With DFT (r2SCAN), we obtain for Hf₅ZrRu₆ (Cmmm, no. 65) a DOS at the Fermi level of 0.16 per eV per atom.

Calculations on Cd₂SnSiAs₄ (I4̄, no. 82) with PBEsol+D3(BJ) yield a formation energy per atom of 0.0 eV/atom.

With DFT (r2SCAN), we obtain for ZnPtTeO₆ (P3̄1c, no. 163) an average Bader charge of Zn of 1.47 e, an average Bader charge of Pt of 1.65 e, an average Bader charge of Te of 3.35 e and an average Bader charge of O of -1.08 e.

With r²SCAN+rVV10, we obtain for BaMnSn₂Se₄ (Cmcm, no. 63) a separation of the two highest valence bands in the VBM spin channel of 0.37 eV.

Calculations on Ni on Zr's site in 1T-ZrS2 (P-3m1) with r²SCAN+rVV10 with HSE06 band edges (remark: further charges may be stable) yield a trap level Et − Ev (0/1−) of 0.78 eV, a trap depth Ec − Et (0/1−) of 0.90 eV, a trap level Et − Ev (1−/2−) of 0.89 eV and a trap depth Ec − Et (1−/2−) of 0.79 eV.

With HISS, we obtain for CdPbO₂ (Pmm2, no. 25) (pressure: 8 GPa) (remark: doubtful) a hole effective mass (harmonic mean over directions) of 0.762 mₑ.

Calculations on Ni2In-type calcium hydride with HSE06 + SOC yield a ni at 900 K of 5.5e+15 per cm³.

With DFT (r2SCAN), we obtain for NbO-type rhenium mononitride a bulk modulus B of 396 GPa.

With r²SCAN+U, we obtain for FrCuFeF₆ (P1, no. 1) an n-type DOS effective mass of 16 mₑ, a conduction band effective density of states Nc at 300 K of 1.6e+21 per cm³, an energy separation to the next conduction band of the same spin of 0.30 eV, a DOS effective mass m*_DOS (holes) of 17 mₑ, an effective DOS Nv (T = 300 K) of 1.8e+21 per cm³ and a separation of the two highest valence bands in the VBM spin channel of 0.01 eV.

With r²SCAN+rVV10, we obtain for RbK₄Cl₅ (C2/m, no. 12) an atomic volume of 31 Å³/atom.

With DFT (r2SCAN), we obtain for BaMgCu (I4/mmm, no. 139) a L* (CIELAB colour) of 83, a CIE a* of 2, a b* of 3 and a C* of 3.

With DFT (r2SCAN), we obtain for lithium orthotantalate (Pmn2₁, no. 31) a largest longitudinal piezoelectric stress constant of 1.28 C/m², a piezoelectric coefficient d33 maximized over crystal orientation of 43.9 pC/N, a largest shear piezoelectric strain coefficient of 45.9 pC/N, an absolute value of the hydrostatic piezoelectric charge coefficient of 14.2 pC/N, a maximum longitudinal piezoelectric voltage coefficient of 350 mV m/N and a largest electromechanical coupling k_t² of 29.6 %.

Calculations on Ni3Ti-type ZrPd₃ with DFT (r2SCAN) yield an imaginary part of the interband dielectric function at 0.5 eV of 11, an imaginary part of the interband dielectric function at 0.75 eV of 8.2, an imaginary part of the interband dielectric function at 1 eV of 12, an imaginary part of the interband dielectric function at 1.25 eV of 17, an imaginary part of the interband dielectric function at 1.5 eV of 19 and an imaginary part of the interband dielectric function at 2 eV of 32.

Calculations on CsK₂Rb₂F₅ (C2/m, no. 12) with DFT (r2SCAN) yield an atomic volume of 22 Å³/atom.

With r²SCAN+rVV10, we obtain for TiCoB3 (Cmcm) (partner: Cu(001)) a DFT (r2SCAN+rVV10) work of adhesion to the copper (001) surface of 3.42 J/m^2.

Calculations on the S vacancy (V_S) in silver thioarsenate (Pmn2₁, no. 31) (2a site (0, 0.1, 0.61), most favorable growth conditions for the defect) with r²SCAN with HSE06 band edges (remark: further charges may be stable) yield a formation energy (charge 0, Fermi level at VBM) of 0.61 eV.

With DFT (r2SCAN), we obtain for KLiU₂S₅ (I4/mcm, no. 140) a potassium 3p occupation number per atom of 6.0, a mean energy of the filled potassium 3p states measured from the valence band edge of -13.76 eV, a uranium 6d occupation number per atom of 2.3, a uranium 5f occupation number per atom of 2.8, a mean energy of the filled uranium 5f states measured from the valence band edge of -0.83 eV and a sulfur 3p occupation number per atom of 4.6.

With DFT (r2SCAN), we obtain for TiPd₅Cu₂ (I4/mmm, no. 139) a maximum ρλ over the transport axes of 36.9 ×10⁻¹⁶ Ω m².

Calculations on indium (I4/mmm, no. 139) with AM05 yield an isotropic shear modulus of 8.82 GPa, a polycrystalline elastic modulus E of 24.8 GPa, a Poisson's ratio (polycrystalline average) of 0.405, an elastic stiffness coefficient c11 of 66.5 GPa, an elastic stiffness coefficient c12 of 27.1 GPa and an elastic stiffness coefficient c13 of 38.6 GPa. Experiment gives it a shear modulus of 3.8 GPa (tetragonal), a Young's modulus of 10.8 GPa (face-centred tetragonal), a Poisson's ratio of 0.46 (298 K), a C11 of 45.1 GPa (bct, single crystal, 300 K), a C12 of 39.5 GPa (single crystal, 293 K) and a C13 of 41.5 GPa (body-centered tetragonal, single crystal, 298 K, adiabatic).

Calculations on Cs-site Ba (Ba_Cs) in CsRb₂CdH₅ (I4/mcm, no. 140) with hybrid DFT (HSE06) yield a trap level Et − Ev (1+/0) of 3.49 eV and a trap depth Ec − Et (1+/0) of 0.30 eV.

Calculations on KPbAsCl6 (P312) with r²SCAN+rVV10 yield an energy above the ground-state hull of 86 meV atom⁻¹, a cohesive energy of 2.99 eV/atom, a ρ of 3.23 g/cm3 and a formation enthalpy with spin-orbit coupling of -1.287 eV/atom.

With DFT (r2SCAN), we obtain for Sr3Mg2 (P4/mbm) an average atomic basin volume of strontium from Bader analysis of 31.4 Å³ and an average atomic basin volume of magnesium from Bader analysis of 59.6 Å³.

With r²SCAN with HSE06 band edges, we obtain for Tb on Nd's site in NdOCl (P4/nmm) (in the growth that favours it most) (remark: further charges may be stable) a formation energy (charge 0, Fermi level at VBM) of 0.08 eV.

Calculations on amorphous GeSe2 with r²SCAN+rVV10 (remark: a learned potential made the glass; this method failed its lab check; its conductivities tend to be low) yield an Allen-Feldman thermal conductivity at 600 K of 0.159 W m-1 K-1.

Calculations on AgAu₂TeSe₃I (Cm, no. 8) with PET-OMAD-S (machine-learned potential) yield a lowest Γ-point phonon frequency excluding acoustic modes (imaginary reported as negative) of 12.88 cm^-1.

Calculations on Zn₂FeTa₂O₈ (C2/c, no. 15) with r²SCAN+U yield a stiffness matrix element C46 of 1.8 GPa.

With DFT-LDA, we obtain for Co₅Pd (P3̄m1, no. 164) a density of states within about 0.2 eV of the Fermi energy of 1.160 states/eV per atom, a spin polarisation near the Fermi level of -70.63 % and a largest single-site spin moment (m_max) of 1.698 μB.

With DFT (r2SCAN), we obtain for TlRhPaS₃ (Cmcm, no. 63) a shortest Rh–S distance of 2.33 Å, a shortest Pa–S distance of 2.71 Å and a shortest Tl–S distance of 3.24 Å.

With r²SCAN+U, we obtain for Sr₃Mn₂NbO₉ (P3̄m1, no. 164) (remark: has imaginary modes; without LO-TO splitting) a highest optical phonon frequency at Γ of 846 cm^-1.

With DFT (r2SCAN), we obtain for TiW2NbCo8 (P3m1) an atomic volume of 12 Å³/atom.

Calculations on Cu₃VO₆ (Cmc2₁, no. 36) with hybrid DFT (HSE06) yield a largest sphere-integrated Cu moment magnitude of 0.75 μB.

With DFT (r2SCAN), we obtain for Ti₄Ru₃Al (Pmmm, no. 47) an imaginary part of the interband dielectric function at 3 eV of 28 and an imaginary part of the interband dielectric function at 5 eV of 11.